First-principles data

[r²SCAN+U] La2TiVO6 in P21/c: magnetic moment per atom = 0.00 μB/atom
[PBE0] BaCoSeSO8 in Cm, no. 8, spins parallel: magnetic moment per atom = 0.25 μB/atom
[r2SCAN] intermetallic MnAgZn6 in P4/mmm, no. 123: magnetic moment per atom = 0.43 μB/atom
[r²SCAN+SOC] RbOsF6 in R-3, on the lattice of KOsF6: magnetic moment per atom = 0.36 μB/atom
[PBEsol+SOC] Fe2P2N3Br3 in P1, no. 1: magnetic moment per atom = 0.00 μB/atom
[r²SCAN+rVV10] cesium plutonium tin bromide (CsPuSn2Br8) in P-1, no. 2: magnetic moment per atom = 0.42 μB/atom
[SCAN+rVV10] LuVAsO in Pmma, no. 51: magnetic moment per atom = 0.00 μB/atom
[r2SCAN] intermetallic MgMn4Pd5 in Pmmm, no. 47: magnetic moment per atom = 0.00 μB/atom
[r²SCAN+rVV10] PtGeSe in Pca2_1, no. 29: magnetic moment per atom = 0.00 μB/atom